At the r²SCAN level, AgZn2InPo4 (I-42m) shows a volume of the unit cell of 550.9 Å³ and a number of formula units Z of 2. At the r²SCAN level, In₄Ga₂AsP₃Sb₂ (P1) shows a conventional cell volume of 324.1 Å³, a number of atoms in the cell of 12 and a volume per atom of 27.01 Å³. At the r²SCAN level, Ti₂MoP₂ (P4/mbm) shows a cell volume V (10 atoms) of 141.0 Å³ and a volume per atom of 14.10 Å³. At the LDA level, TiRh4Al5 (P4/mmm) shows a cell volume V of 134.3 Å³, a number of formula units Z of 1 and a volume per atom of 13.43 Å³. According to MACE-MPA-0 (machine-learned potential), CaNbO₄ (P1̄) has a unit-cell volume (Z = 2) of 175.2 Å³. At the r2SCAN+U+rVV10 level, Al₂CrCl₈ (Pca2₁) shows a unit cell volume of 1122 Å³ and a number of atoms in the cell of 44. At the r²SCAN level, ScCo5Zn7 (Imm2) shows a unit-cell volume (Z = 2) of 348.1 Å³. According to EAM (force field), TaPd₂Ni (I4/mmm) (remark: doubtful: it relaxed to a cell whose proportions differ from the given one's by over 8%) has a unit-cell volume (8 atoms) of 117.4 Å³. At the r²SCAN level, HfMoN2 (P-3m1) shows a cell volume of 43.59 Å³ and a number of atoms in the cell of 4. According to r2SCAN+rVV10, Sr3Fe2O5(OH)2·2H2O (C2) has a volume of the unit cell of 430.0 Å³ and a number of formula units Z of 2. According to r²SCAN, Mg₃FeO₆ (P1) has a unit-cell volume (Z = 2) of 205.0 Å³. According to SG4, TaPbP (P4/nmm) has a cell volume V (6 atoms) of 118.4 Å³. At the r²SCAN level, anti-Ruddlesden-Popper Ba₄Sb₂O (I4/mmm) shows a unit cell volume of 511.1 Å³, a number of formula units Z of 2 and a volume per atom of 36.51 Å³. According to PET-OMAD-S+D3(BJ) (machine-learned potential), Sb2SeTe2 (C2/m) has a unit cell volume (10 atoms) of 280.1 Å³. According to r²SCAN, UAu2Bi2 (P-3m1) has a cell volume of 142.1 Å³ and a number of atoms in the cell of 5. According to LDA, barium chloride (P6̄2m) has a unit-cell volume of 242.8 Å³, a number of atoms in the cell of 9 and a volume per atom of 26.98 Å³. According to r²SCAN, HfGe₂O₆ (P3̄1m) has a unit-cell volume (9 atoms) of 93.06 Å³ and a volume per atom of 10.34 Å³. At the rev-vdW-DF2 level, Hf₂TiSe₄Te₂ (Cm) shows a cell volume V of 461.9 Å³ and a number of atoms in the cell of 18. At the PBEsol level, BaAgAsO₄ (P4̄2c) shows a cell volume V of 289.9 Å³ and a number of formula units Z of 2. According to PBE, delta′-NbN (P63/mmc) has a conventional cell volume of 43.38 Å³, a number of atoms in the cell of 4 and a volume per atom of 10.85 Å³. At the HSE06+D3(BJ) level, HfSn₂Se₆ (R3̄) shows a unit cell volume (hexagonal axes) of 667.3 Å³ and a number of atoms in the cell of 27. At the r²SCAN level, BaMoO₃ (P6₃/mmc) shows a volume of the unit cell (Z = 6) of 408.9 Å³. At the LDA level, K₂LiBP₂ (C2/m) shows a unit cell volume of 546.9 Å³ and a number of atoms in the cell of 24. According to SevenNet-l3i5 (machine-learned potential), LaBiO₂Se (P2₁/m) has a unit cell volume of 214.6 Å³ and a number of formula units Z of 2. At the r²SCAN level, Hf₅Ru₄Zn (P4/mmm) shows a unit cell volume (Z = 1) of 170.2 Å³. According to BEEF-vdW, Ir₃AlCu₂ (P4mm) has a cell volume V (6 atoms) of 82.49 Å³. At the r²SCAN level, Ta₂GaC MAX phase (P6₃/mmc) shows a cell volume (8 atoms) of 113.3 Å³. According to r²SCAN, Rb₃NaIrO₄ (C2/c) has a unit cell volume (Z = 4) of 748.4 Å³ and a volume per atom of 20.79 Å³. According to r²SCAN, W2Ni3Pt4 (C2/m) has a volume of the unit cell (Z = 2) of 246.4 Å³. At the PBEsol level, Mg₂Rh₆C (Fm3̄m) shows a unit-cell volume (36 atoms) of 479.0 Å³. According to PBEsol, B₂NP (R3m) has a unit cell volume (hexagonal axes, 24 atoms) of 207.9 Å³. According to PBE+D3(BJ), LuNbSe₄ (P6̄m2) has a conventional cell volume (Z = 1) of 139.8 Å³.